{"formula": "Na2AgP2O7", "sg": "C2/c", "xc": "r²SCAN", "isochoric specific heat at 298 K [J/(g K)]": 0.635}
{"formula": "AgYSeS", "sg": "Cmm2", "case": "at 300 K", "xc": "r²SCAN", "lattice thermal conductivity [W/(m K)]": 1.6, "isotopically pure lattice thermal conductivity [W/(m K)]": 1.6, "lattice thermal conductivity in 100 nm grains [W/(m K)]": 1.2, "lattice thermal diffusivity [mm²/s]": 0.96, "isochoric heat capacity [MJ/(m³ K)]": 1.70, "heat capacity weighted anharmonic linewidth percent of frequency": 4.1}